formula	symmetry	case	theory	net magnetic moment [μB/atom]
EuPd2Pt2Ag	Imm2	-	DFT (PBEsol)	1.11
CaCrMnP2	I-4m2	-1.5% biaxial strain in the (100) plane	SCAN+rVV10	0.73